| Crystal | Space group | System | Method | Remark | Result |
|---|---|---|---|---|---|
| trigonal potassium scandium chloride KSc₂Cl₆ | No. 162 | - | DFT (PBEsol) | - | near-Fermi-level density of states (DOS, window half-width ≈ 0.2 eV) 0.932 states/eV per atom |
| cubic VPt₇ intermetallic | No. 225 | - | DFT (PBEsol) | - | near-Fermi-level density of states (DOS, window half-width ≈ 0.2 eV) 1.412 states/eV per atom; electron spin polarization in an energy window around EF 27.56 %; largest local magnetic moment (spin contribution) 1.232 μ_B |
| monoclinic WCo₄Pd₄ intermetallic | No. 8 | - | hybrid DFT (HSE06) | - | near-Fermi-level density of states (DOS, window half-width ≈ 0.2 eV) 0.369 states/eV per atom; electron spin polarization in an energy window around EF -16.63 %; largest local magnetic moment (spin contribution) 2.207 μ_B |
| TiMoGe2Si2 | Amm2 | +2% uniaxial strain along [001], other dimensions held | DFT (r2SCAN) | - | near-Fermi-level density of states (DOS, window half-width ≈ 0.2 eV) 0.405 states/eV per atom; strain energy 6.072 meV/atom; uniaxial stress (tension positive) 6.570 GPa |
| Ba2AuAg3Ge4 | P-4m2 | - | DFT (r2SCAN) | - | near-Fermi-level density of states (DOS, window half-width ≈ 0.2 eV) 0.458 states/eV per atom |
| orthorhombic CSiW₂ | No. 44 | - | r²SCAN+SOC | - | near-Fermi-level density of states (DOS, window half-width ≈ 0.2 eV) 0.222 states/eV per atom; mean carrier speed at the Fermi energy 4.652 10⁵ m/s |
| hexagonal barium palladium phosphide BaPdP | No. 194 | - | DFT (PBEsol) | - | near-Fermi-level density of states (DOS, window half-width ≈ 0.2 eV) 0.635 states/eV per atom; Voigt–Reuss–Hill shear modulus 30.24 GPa; Young's modulus (Voigt–Reuss–Hill average) 80.13 GPa; elastic stiffness c11 133.8 GPa; elastic stiffness c12 82.24 GPa; elastic stiffness c13 40.64 GPa |
| monoclinic Ba₄CoAu intermetallic | No. 12 | - | hybrid DFT (HSE06) | - | near-Fermi-level density of states (DOS, window half-width ≈ 0.2 eV) 0.500 states/eV per atom |
| orthorhombic CNNbTa | No. 44 | - | rMS-RPBEl | - | near-Fermi-level density of states (DOS, window half-width ≈ 0.2 eV) 0.592 states/eV per atom; mean carrier speed at the Fermi energy 3.131 10⁵ m/s; polarization-averaged intraband plasma energy 4.227 eV; mean ρ0 × λ over crystal directions 9.868 10⁻¹⁶ Ω m² |
| tetragonal TiCuAl₂ intermetallic | No. 123 | constrained to the ScCuAl₂ lattice | DFT (LDA) | - | near-Fermi-level density of states (DOS, window half-width ≈ 0.2 eV) 0.508 states/eV per atom; mean carrier speed at the Fermi energy 4.347 10⁵ m/s |
| monoclinic CrPS₃ | No. 12 | constrained to the CrPSe₃ lattice | rev-vdW-DF2 | - | near-Fermi-level density of states (DOS, window half-width ≈ 0.2 eV) 0.417 states/eV per atom; electron spin polarization in an energy window around EF -27.51 %; largest local magnetic moment (spin contribution) 2.774 μ_B |
| orthorhombic YScAg₄ intermetallic | No. 65 | (100) facet, 10.2 Å slab | r²SCAN+rVV10 | - | near-Fermi-level density of states (DOS, window half-width ≈ 0.2 eV) 0.584 states/eV per atom |
| Sc5AsTe4 | Immm | - | DFT (r2SCAN) | - | near-Fermi-level density of states (DOS, window half-width ≈ 0.2 eV) 0.706 states/eV per atom; Voigt–Reuss–Hill shear modulus 35.24 GPa; Young's modulus (Voigt–Reuss–Hill average) 90.40 GPa; Poisson's ratio (Hill) 0.283; isotropic aggregate VP 4.603 km s⁻¹; vt (polycrystal) 2.534 km s⁻¹ |
| rhombohedral CuINi₂O₆ | No. 146 | - | DFT (r2SCAN) | - | near-Fermi-level density of states (DOS, window half-width ≈ 0.2 eV) 0.298 states/eV per atom; electron spin polarization in an energy window around EF -75.39 %; largest local magnetic moment (spin contribution) 1.671 μ_B |
| AuCu2Zn | Pmmm | - | DFT (r2SCAN) | - | near-Fermi-level density of states (DOS, window half-width ≈ 0.2 eV) 0.264 states/eV per atom; mean carrier speed at the Fermi energy 10.41 10⁵ m/s |
| hexagonal MgC₂ (magnesium acetylide) | No. 191 | constrained to the MgB₂ lattice | DFT (PBEsol) | - | near-Fermi-level density of states (DOS, window half-width ≈ 0.2 eV) 0.423 states/eV per atom; mean carrier speed at the Fermi energy 7.602 10⁵ m/s |
| tetragonal ordered Cd₀.₅Hg₀.₅S | No. 123 | - | DFT (LDA) | - | near-Fermi-level density of states (DOS, window half-width ≈ 0.2 eV) 0.273 states/eV per atom; mean carrier speed at the Fermi energy 5.953 10⁵ m/s; Voigt–Reuss–Hill shear modulus 36.43 GPa; Young's modulus (Voigt–Reuss–Hill average) 96.60 GPa; elastic stiffness c11 139.8 GPa; elastic stiffness c12 79.01 GPa |
| Zr2Cu2GeSiSb2 | P-4m2 | - | WC | - | near-Fermi-level density of states (DOS, window half-width ≈ 0.2 eV) 0.227 states/eV per atom |
| rhombohedral CNTaTi | No. 160 | (112̄0) facet, 9.2 Å slab | hybrid DFT (HSE06) | doubtful | near-Fermi-level density of states (DOS, window half-width ≈ 0.2 eV) 0.180 states/eV per atom |
| ScZrV2Bi2 | I4mm | - | DFT (LDA) | - | near-Fermi-level density of states (DOS, window half-width ≈ 0.2 eV) 0.659 states/eV per atom |
| rhombohedral SrAg₂Ga intermetallic | No. 166 | -0.8% [11̄00] uniaxial strain | OFR2 | - | near-Fermi-level density of states (DOS, window half-width ≈ 0.2 eV) 0.488 states/eV per atom; mean carrier speed at the Fermi energy 6.874 10⁵ m/s |
| ScInZr2C4 | Cmmm | - | DFT (LDA) | - | near-Fermi-level density of states (DOS, window half-width ≈ 0.2 eV) 0.545 states/eV per atom |
| monoclinic niobium tungsten titanium carbide NbWTiC₃ | No. 8 | - | BEEF-vdW | - | near-Fermi-level density of states (DOS, window half-width ≈ 0.2 eV) 0.641 states/eV per atom |
| orthorhombic HfGe₂ (hafnium digermanide) | No. 63 | +0.75% equibiaxial strain in (001) | hybrid DFT (HSE06) | - | near-Fermi-level density of states (DOS, window half-width ≈ 0.2 eV) 0.250 states/eV per atom; strain energy 1.222 meV/atom; half-trace of the in-plane stress tensor (compression negative) 1.609 GPa |